CaBaTe4 [#125], I dopant on a Te site by DD-RSH-CAM -> transition level above valence band (+1/0) 0.10 eV, transition level below conduction band (+1/0) 0.87 eV, transition level above valence band (0/-1) 0.43 eV, transition level below conduction band (0/-1) 0.54 eV
Fe2O3 [R-3c] by HSE06 (remark: doubtful: the run may have ended in a false, metastable or unconverged electronic or spin state) -> lowest optical phonon at the zone centre (negative if imaginary) 261.4 cm⁻¹
chalcopyrite CuGaS2 [I-42d] by LDA, under hydrostatic pressure -> bulk modulus 96 GPa [experiment: bulk modulus = 96 GPa (chalcopyrite)]
BiCa [#194] by PBEsol + SOC -> electron phonon coupling lambda 0.24, three lowest branches share of lambda 19 %, superconducting temperature 0.00 K, superconducting temperature anisotropic 0.00 K, Sommerfeld coefficient with phonon enhancement 1.5 mJ/(K² mol of formula units), states of both spins at Fermi level 0.25 per eV per atom